Calculated properties

With r2SCAN+rVV10, we obtain for RbTcF<sub>4</sub> (space group C2/c) a total magnetic moment per atom of 0.67 μB/atom.
With PET-MAD, quasi-harmonic to first order (on a structure that the potential relaxed and DFT didn't), we obtain for Ti<sub>2</sub>AlB<sub>2</sub> (space group P-6m2) a direction-averaged linear CTE at 300 K (MLIP) of 10.1 10⁻⁶/K, a linear thermal expansivity α averaged over 300–1000 K with a machine-learned force field of 12.0 10⁻⁶/K, a MLIP-predicted coefficient of thermal expansion α<sub>a</sub> at 300 K of 9.8 10⁻⁶/K, a coefficient of thermal expansion in the b direction at 300 K calculated with a machine learning interatomic potential of 9.8 10⁻⁶/K and an α<sub>c</sub> (300 K, MLIP) of 10.7 10⁻⁶/K.
With DFT-HSE06, we obtain for ordered In<sub>0.5</sub>Al<sub>0.5</sub>As<sub>0.5</sub>Sb<sub>0.5</sub> (space group P3m1) (+1.5% biaxial strain parallel to (10-10)) (remark: doubtful: the step to a band edge, which was taken from another method's bands, may not hold here) a calculated smallest direct gap of 0.459 eV.
Calculations on Th2AsN2 (space group I4/mmm) with DFT-PBE yield an average volume per atom of 21.3 A^3/atom.
Calculations on K3Bi2O2F5 (space group Cmcm) (no spin) with DFT-r2SCAN yield a volumetric mass density of 5.41 g/cc and an E<sub>coh</sub> of 3.86 eV atom⁻¹.
Calculations on a crystal of CuInSe<sub>2</sub> grown at anion share 0.8, copper share 0.8 and a temperature of 950 °C, with zinc doping of 10^20.3 per cm³ with VASP (PBEsol) yield a log10 of the p-type carrier density in 1/cm³ of 20.81, an acceptor level above the valence band maximum of 0.0386 eV and a supersaturation (μ − μ<sub>sat</sub>) of -0.302 eV.
With LAK, we obtain for TaMo<sub>3</sub> (space group Cmmm) an electronic density of states near the Fermi level (within about 0.2 eV) of 0.446 states/eV per atom and an average v<sub>F</sub> of 6.936 10⁵ m/s.
Calculations on MnClF (space group Pmmn) with r2SCAN+rVV10 yield a formation energy per atom of -2.23 eV atom⁻¹.
Calculations on CuZnS2 (space group P-3m1) with r2SCAN+rVV10 yield a formation energy per atom of -0.45 eV atom⁻¹.
Calculations on cadmium selenocyanate (space group P2<sub>1</sub>/c) with DFT-r2SCAN yield an average volume per atom of 21.3 A^3/atom.
Calculations on Zr<sub>3</sub>Pt<sub>2</sub>CuAl<sub>3</sub> (space group P-62m) with DFT-r2SCAN yield a shear modulus of 57 GPa and an elastic modulus (E) of 153 GPa.
Calculations on InScN2 (space group P-4m2) with PBEsol on HSE06 bands+SOC yield a μ<sub>n</sub> (directional avg., T = 300 K) of 600.0 cm²/(V s), an electron mobility perpendicular to the c axis at 300 K of 651.3 cm²/(V s), a mobility of electrons parallel to the c axis at T = 300 K of 497.5 cm²/(V s), a μ<sub>p</sub> at 300 K (isotropic average) of 44.01 cm²/(V s), a hole drift mobility μ<sub>p</sub> (⊥ c, T = 300 K) of 41.01 cm²/(V s) and a hole mobility μ<sub>h</sub> along [001] at 300 K of 50.02 cm²/(V s).